At the r2SCAN level, the (010) surface of Be2HgZnS4 [Cm] (5.5 Å film) shows a surface electron affinity (EA) of 3.7 eV.

According to HSE06, a (101̄4)-oriented surface of lithium hexafluoroantimonate [R3̄] (outermost layer F, subsurface F, from the bulk band edges) has a surface electron affinity (EA) of 4.7 eV.

At the HSE06 level, a (001)-oriented surface of Ag₃SbF₁₂ [P1̄] (outermost layer F, subsurface F and F, from the bulk band edges) shows a surface electron affinity (EA) of 8.1 eV.

At the HSE06 level, a (001)-oriented surface of silver tetrafluoroaurate [I4/mcm] (outermost layer a half-occupied layer of Ag, subsurface 2 F, from the bulk band edges) shows a surface electron affinity (EA) of 4.1 eV.

According to WC, a (010)-oriented surface of TlSrO₂Br [P2₁/m] (film thickness 8.7 Å) has a surface electron affinity (EA) of 3.2 eV.

At the HSE06 level, a (210)-oriented surface of pyrite-type magnesium ditelluride (outermost layer a half-occupied layer of Mg, subsurface Te, from the bulk band edges) shows a surface electron affinity (EA) of 3.8 eV.

At the HSE06 level, the (11-1) surface of LuBiO3 [C2/c] (ending in O over BiO, from the bulk band edges) shows a surface electron affinity (EA) of 3.5 eV.

According to HSE06, a (010)-oriented surface of Rb₄P₂₁I [Cmcm] (outermost layer a half-occupied layer of Rb, subsurface P, from the bulk band edges) has a surface electron affinity (EA) of 2.6 eV.

According to HSE06, a (112̄0)-oriented surface of BiAg₃S₃ [R3c] (outermost layer Ag, subsurface AgS₂, from the bulk band edges) has a surface electron affinity (EA) of 3.8 eV.

At the r2SCAN level, a (122̄)-oriented surface of W₂CuLi₂O₈ [P1̄] (outermost layer O (out of LiO₄), subsurface LiO₄, CuW₂, LiO₃ (out of LiO₄) and LiO₄, from the bulk band edges) shows a surface electron affinity (EA) of 6.4 eV.

According to HSE06, a (101̄)-oriented surface of Ba₂GeTe₂S₂ [P2₁/m] (outermost layer Ba, subsurface Te and 2 S, from the bulk band edges) has a surface electron affinity (EA) of 2.8 eV.

At the r2SCAN level, a (310)-oriented surface of iridium triarsenide [Im3̄] (outermost layer As, subsurface 2 Ir, from the bulk band edges) shows a surface electron affinity (EA) of 4.0 eV.